DFT results

Zr4PtGa (211) surface (No. 97)
functional: the study of a molecule's splitting in DFT (r²SCAN, on a path from the gas that only a learned potential relaxed)
remark: on the ZrPt side of (211)
barrier to splitting gaseous H2O in r2SCAN: 0.00 eV